First-principles data

1. CaY5Sb6 (#12): r²SCAN+rVV10 E_above_hull 22 meV/atom, atomisation energy per atom 4.72 eV atom⁻¹, N(E_F) 0.21 per eV per atom, unrenormalised electronic heat capacity coefficient 6.0 mJ/(mol K²), density ρ 5.62 g/cm3, formation energy per atom including spin-orbit coupling -1.336 eV atom⁻¹